According to r2SCAN with HSE06 band edges, chlorine on the oxygen site in orthorhombic BaMgTe₂O₇ (space group Ama2, orthorhombic) (8c site at fractional coordinates (0.01, 0.34, 0.81), growth optimized for forming this defect) has a formation energy in the +1 charge state with the Fermi level at the valence band maximum of -0.10 eV, a formation energy in the 0 charge state with the Fermi level at the valence band maximum of 2.85 eV and a formation energy in the -1 charge state with the Fermi level at the valence band maximum of 5.26 eV. According to r2SCAN with HSE06 band edges, Ni on Cu's site in Sr4Cu2O7 (space group P21/c) (in equilibrium with the phases into which the crystal would decompose) has a formation energy in the 0 charge state with the Fermi level at the valence band maximum of 0.40 eV. At the r2SCAN with HSE06 band edges level, a hafnium substitutional in Ge (growth conditions giving the lowest defect formation energy) (remark: further charges may be stable) shows a formation energy in the +2 charge state with the Fermi level at the valence band maximum of 3.86 eV, a formation energy in the 0 charge state with the Fermi level at the valence band maximum of 3.49 eV, a formation energy in the -1 charge state with the Fermi level at the valence band maximum of 4.20 eV, a formation energy in the -2 charge state with the Fermi level at the valence band maximum of 5.14 eV, a formation energy in the -3 charge state with the Fermi level at the valence band maximum of 6.13 eV and a formation energy in the -4 charge state with the Fermi level at the valence band maximum of 7.35 eV. According to r2SCAN+rVV10 with HSE06 band edges, selenium on the tellurium site in rhombohedral Bi₃SbTe₆ (space group R-3m, rhombohedral) (Wyckoff 3a (0, 0, 0), at the chemical potential limit that most favors the defect) has a formation energy in the -2 charge state with the Fermi level at the valence band maximum of 2.26 eV. According to r2SCAN+rVV10 with HSE06 band edges, cobalt on the zirconium site in tetragonal ZrOTe (space group P4/nmm, tetragonal) (growth conditions giving the lowest defect formation energy) has a formation energy in the 0 charge state with the Fermi level at the valence band maximum of 3.07 eV, a formation energy in the -1 charge state with the Fermi level at the valence band maximum of 3.42 eV and a formation energy in the -3 charge state with the Fermi level at the valence band maximum of 4.96 eV. According to r2SCAN with HSE06 band edges, nickel on the scandium site in orthorhombic Y₃ScO₆ (space group Cmc2₁, orthorhombic) (growth conditions giving the lowest defect formation energy) has a formation energy in the -3 charge state with the Fermi level at the valence band maximum of 10.92 eV. According to r2SCAN+rVV10 with HSE06 band edges, a native tellurium interstitial in tetragonal ordered ZnTe₀.₅Se₀.₅ (space group P-4m2, tetragonal) (growth conditions giving the lowest defect formation energy) has a formation energy in the -1 charge state with the Fermi level at the valence band maximum of 4.83 eV. At the r2SCAN with HSE06 band edges level, a missing tantalum atom in cubic Sr₂CoTaO₆ (space group Fm-3m, cubic) (growth conditions giving the lowest defect formation energy) shows a formation energy in the -5 charge state with the Fermi level at the valence band maximum of 15.22 eV. According to r2SCAN with HSE06 band edges, Ge on S's site in Mg2GeS4 (space group Pnma) (site 8d at 0.17 0.52 0.25, in the growth that favours it most) has a formation energy in the -2 charge state with the Fermi level at the valence band maximum of 8.97 eV. According to r2SCAN with HSE06 band edges, antisite tin on the calcium sublattice in orthorhombic Ca₂Al₂Sn₂O₉ (space group Pbcn, orthorhombic) (growth conditions giving the lowest defect formation energy) (remark: further charges may be stable) has a formation energy in the +2 charge state with the Fermi level at the valence band maximum of -4.73 eV, a formation energy in the +1 charge state with the Fermi level at the valence band maximum of -1.64 eV and a formation energy in the 0 charge state with the Fermi level at the valence band maximum of 1.32 eV. At the r2SCAN with HSE06 band edges level, cobalt on the mercury site in orthorhombic HgBeS₂ (space group Pna2₁, orthorhombic) (growth conditions giving the lowest defect formation energy) (remark: further charges may be stable) shows a formation energy in the -3 charge state with the Fermi level at the valence band maximum of 8.78 eV. According to r2SCAN with HSE06 band edges, a native strontium interstitial in trigonal SrCa₂O₃ (space group P-3m1, trigonal) (growth conditions giving the lowest defect formation energy) has a formation energy in the 0 charge state with the Fermi level at the valence band maximum of 8.53 eV. At the r2SCAN with HSE06 band edges level, Li on Zn's site in Ba2ZnN2 (space group I4/mmm) (in the growth that favours it most) shows a formation energy in the -1 charge state with the Fermi level at the valence band maximum of 2.00 eV. According to r2SCAN with HSE06 band edges, interstitial Cu in sulvanite Cu3VS4 (space group P-43m) (in the growth that favours it most) has a formation energy in the +1 charge state with the Fermi level at the valence band maximum of -0.28 eV and a formation energy in the 0 charge state with the Fermi level at the valence band maximum of 1.12 eV. According to r2SCAN+rVV10 with HSE06 band edges, In on Rb's site in Cs2RbInP2 (space group Ibam) (in the growth that favours it most) has a formation energy in the +2 charge state with the Fermi level at the valence band maximum of 0.10 eV, a formation energy in the +1 charge state with the Fermi level at the valence band maximum of 0.46 eV, a formation energy in the 0 charge state with the Fermi level at the valence band maximum of 0.90 eV, a formation energy in the -1 charge state with the Fermi level at the valence band maximum of 2.56 eV and a formation energy in the -2 charge state with the Fermi level at the valence band maximum of 4.96 eV. According to r2SCAN with HSE06 band edges, La on Ca's site in CaGa2Se4 (space group Fddd) (site 8a at 0.12 0.12 0.12, in the growth that favours it most) (remark: further charges may be stable) has a formation energy in the +1 charge state with the Fermi level at the valence band maximum of -1.50 eV and a formation energy in the -1 charge state with the Fermi level at the valence band maximum of 3.79 eV. At the r2SCAN with HSE06 band edges level, the hydrogen interstitial in pyrochlore La₂Hf₂O₇ (growth conditions giving the lowest defect formation energy) shows a formation energy in the +1 charge state with the Fermi level at the valence band maximum of -1.89 eV and a formation energy in the -1 charge state with the Fermi level at the valence band maximum of 5.10 eV. At the r2SCAN with HSE06 band edges level, oxygen on the nitrogen site in hexagonal Ba₃Ir(CN)₃ (space group P6₃/m, hexagonal) (growth conditions giving the lowest defect formation energy) (remark: further charges may be stable) shows a formation energy in the +1 charge state with the Fermi level at the valence band maximum of 1.29 eV and a formation energy in the -1 charge state with the Fermi level at the valence band maximum of 3.00 eV. According to r2SCAN+rVV10 with HSE06 band edges, fluorine on the tellurium site in monoclinic BaCa₅Te₆ (space group C2/m, monoclinic) (Wyckoff position 4i (0.26, 0, 0.74), at the chemical potential limit that most favours the defect) (remark: further charges may be stable) has a formation energy in the +1 charge state with the Fermi level at the valence band maximum of -0.70 eV. According to r2SCAN with HSE06 band edges, bromine on the selenium site in tetragonal AgCu₂PSe₄ (space group I-42m, tetragonal) (growth conditions giving the lowest defect formation energy) (remark: further charges may be stable) has a formation energy in the +1 charge state with the Fermi level at the valence band maximum of 1.95 eV, a formation energy in the 0 charge state with the Fermi level at the valence band maximum of 1.44 eV and a formation energy in the -1 charge state with the Fermi level at the valence band maximum of 2.13 eV. At the r2SCAN with HSE06 band edges level, a missing oxygen atom in hexagonal Sr₄Ta₂O₉ (space group P6₃/m, hexagonal) (Wyckoff position 12i (0.08, 0.35, 0.6), at the chemical potential limit that most favours the defect) shows a formation energy in the +2 charge state with the Fermi level at the valence band maximum of -5.83 eV, a formation energy in the +1 charge state with the Fermi level at the valence band maximum of -2.52 eV, a formation energy in the 0 charge state with the Fermi level at the valence band maximum of 1.45 eV, a formation energy in the -1 charge state with the Fermi level at the valence band maximum of 6.76 eV and a formation energy in the -2 charge state with the Fermi level at the valence band maximum of 12.40 eV. At the r2SCAN+rVV10 with HSE06 band edges level, the hydrogen interstitial in monoclinic Zn₃Te₂Se (space group Cc, monoclinic) (growth conditions giving the lowest defect formation energy) shows a formation energy in the +1 charge state with the Fermi level at the valence band maximum of 1.24 eV and a formation energy in the -1 charge state with the Fermi level at the valence band maximum of 3.32 eV. At the r2SCAN with HSE06 band edges level, a missing oxygen atom in monoclinic P₂Te₂O₉ (space group Cc, monoclinic) (Wyckoff 4a (0.07, 0.09, 0.17), at the chemical potential limit that most favors the defect) shows a formation energy in the +2 charge state with the Fermi level at the valence band maximum of -3.26 eV, a formation energy in the +1 charge state with the Fermi level at the valence band maximum of -0.03 eV, a formation energy in the 0 charge state with the Fermi level at the valence band maximum of 2.31 eV, a formation energy in the -1 charge state with the Fermi level at the valence band maximum of 6.28 eV and a formation energy in the -2 charge state with the Fermi level at the valence band maximum of 10.31 eV. At the r2SCAN+rVV10 with HSE06 band edges level, the hydrogen interstitial in rhombohedral K₄BeP₂ (space group R-3m, rhombohedral) (growth conditions giving the lowest defect formation energy) (remark: further charges may be stable) shows a formation energy in the +1 charge state with the Fermi level at the valence band maximum of 0.09 eV and a formation energy in the -1 charge state with the Fermi level at the valence band maximum of 2.24 eV.